First-principles data

formula; symmetry; functional; result
orthorhombic AgInZnZr; Pmmm, orthorhombic; DFT (r2SCAN); "mean Bader basin volume (Zr) 15.9 Å³; mean Bader basin volume (Ag) 21.1 Å³; mean Bader basin volume (Zn) 17.7 Å³; mean Bader basin volume (In) 21.7 Å³"
TiMo; Cmmm; DFT (r2SCAN); "mean Bader basin volume (Ti) 12.0 Å³; mean Bader basin volume (Mo) 20.2 Å³"
tetragonal Ba2In3Pd4Sn; P-4m2, tetragonal; DFT (r2SCAN); "mean Bader basin volume (Ba) 26.7 Å³; mean Bader basin volume (Pd) 25.0 Å³; mean Bader basin volume (In) 22.6 Å³; mean Bader basin volume (Sn) 25.4 Å³"
orthorhombic CoCr5Ir6; Immm, orthorhombic; DFT (r2SCAN); "mean Bader basin volume (Cr) 9.4 Å³; mean Bader basin volume (Co) 10.0 Å³; mean Bader basin volume (Ir) 17.3 Å³"
hexagonal Fe3MoSc2; P63/mmc, hexagonal; DFT (r2SCAN); "mean Bader basin volume (Sc) 11.1 Å³; mean Bader basin volume (Mo) 20.7 Å³; mean Bader basin volume (Fe) 16.5 Å³"
monoclinic CaCs2O4Zn2; C2/m, monoclinic; DFT (r2SCAN); "mean Bader basin volume (Cs) 30.3 Å³; mean Bader basin volume (Ca) 11.9 Å³; mean Bader basin volume (Zn) 10.9 Å³; mean Bader basin volume (O) 15.9 Å³"
Kurrol's salt (NaPO3); P21/c; DFT (r2SCAN); "mean Bader basin volume (Na) 8.7 Å³; mean Bader basin volume (P) 2.9 Å³; mean Bader basin volume (O) 17.4 Å³"
monoclinic Cs2O7W2; P21/c, monoclinic; DFT (r2SCAN); "mean Bader basin volume (Cs) 32.7 Å³; mean Bader basin volume (W) 9.2 Å³; mean Bader basin volume (O) 14.8 Å³"
PdIrTe4; P2/m; r²SCAN+rVV10; "mean Bader basin volume (Pd) 18.5 Å³; mean Bader basin volume (Ir) 20.2 Å³; mean Bader basin volume (Te) 27.2 Å³"
tetragonal Ca5Pt3; I4/mcm, tetragonal; DFT (r2SCAN); "mean Bader basin volume (Ca) 15.6 Å³; mean Bader basin volume (Pt) 41.0 Å³"
monoclinic CK2NiO7P; P21/m, monoclinic; r²SCAN+U; "mean Bader basin volume (K) 18.1 Å³; mean Bader basin volume (Ni) 8.6 Å³; mean Bader basin volume (C) 3.3 Å³; mean Bader basin volume (P) 2.9 Å³; mean Bader basin volume (O) 15.7 Å³"
monoclinic AlSnSr2; P21/m, monoclinic; DFT (r2SCAN); "mean Bader basin volume (Sr) 23.3 Å³; mean Bader basin volume (Al) 38.3 Å³; mean Bader basin volume (Sn) 51.8 Å³"
tetragonal GeMg2Y; P4/mmm, tetragonal; DFT (r2SCAN); "mean Bader basin volume (Y) 18.3 Å³; mean Bader basin volume (Mg) 14.5 Å³; mean Bader basin volume (Ge) 39.5 Å³"
orthorhombic AgBaGa2Ge; Imm2, orthorhombic; DFT (r2SCAN); "mean Bader basin volume (Ba) 26.0 Å³; mean Bader basin volume (Ag) 22.4 Å³; mean Bader basin volume (Ga) 20.4 Å³; mean Bader basin volume (Ge) 24.5 Å³"
La2ZrPt4Ga3; P-4m2; DFT (r2SCAN); "mean Bader basin volume (La) 21.5 Å³; mean Bader basin volume (Zr) 15.0 Å³; mean Bader basin volume (Pt) 25.0 Å³; mean Bader basin volume (Ga) 14.9 Å³"
tetragonal As4Ca2Ni3Ti; P-4m2, tetragonal; DFT (r2SCAN); "mean Bader basin volume (Ca) 13.3 Å³; mean Bader basin volume (Ti) 11.5 Å³; mean Bader basin volume (Ni) 14.6 Å³; mean Bader basin volume (As) 22.2 Å³"